DFT results

Within r2SCAN meta-GGA, La6As5Se in No. 12 is found to have a unit cell volume of 709.2 Å³ and a number of formula units Z of 2. Within r2SCAN meta-GGA, V2Mg3O8 in No. 166 is found to have a unit cell volume (hexagonal axes, Z = 3) of 435.2 Å³ and a volume per atom of 11.16 Å³. Within DFT-LDA, Ti3TaSi4 in No. 47 is found to have a unit cell volume (Z = 1) of 113.7 Å³ and a volume per atom of 14.21 Å³. Within r2SCAN meta-GGA, Os2ReMo in No. 63 is found to have a unit cell volume of 232.8 Å³ and a number of atoms in the cell of 16. MoSrRa2O6 in No. 87 was studied in r²SCAN+U, where its unit cell volume (20 atoms) equals 326.4 Å³. AlIn2GaN4 in I-4 was studied in vdW-DF3-opt1, where its unit cell volume equals 208.9 Å³ and its number of atoms in the cell equals 16. BaTeO3 in No. 160 was studied in r2SCAN meta-GGA, where its unit cell volume (hexagonal axes) equals 260.9 Å³ and its number of atoms in the cell equals 15. Ti2Cl3Br3 in Amm2 was studied in BEEF-vdW, where its unit cell volume (16 atoms) equals 469.8 Å³. ZnMgTe2 in No. 123 was studied in SevenNet-0 (machine-learned potential), where its unit cell volume equals 102.0 Å³ and its number of formula units Z equals 1. TiMnCo2 in P4/mmm was studied in GGA-PBEsol, where its unit cell volume equals 47.56 Å³ and its number of atoms in the cell equals 4. Within r²SCAN-L, Hg4CdMg2S7 in No. 160 is found to have a unit cell volume (hexagonal axes) of 1059 Å³ and a number of formula units Z of 3. AuMnK2F8 in No. 12 was studied in r²SCAN+U+rVV10, where its unit cell volume (24 atoms) equals 372.0 Å³. Within DFT-LDA, CuAu-ordered GaInSb2 is found to have a unit cell volume of 122.9 Å³, a number of formula units Z of 1 and a volume per atom of 30.72 Å³. Within rev-vdW-DF2, Fe2NiSe3 in P21/m (remark: doubtful) is found to have a unit cell volume of 216.6 Å³ and a number of formula units Z of 2. OsTaSi in No. 216 was studied in r2SCAN meta-GGA, where its unit cell volume (12 atoms) equals 208.7 Å³. Within GGA-PBEsol, CdPbTe2 in No. 166 is found to have a unit cell volume (hexagonal axes, 12 atoms) of 358.1 Å³ and a volume per atom of 29.84 Å³.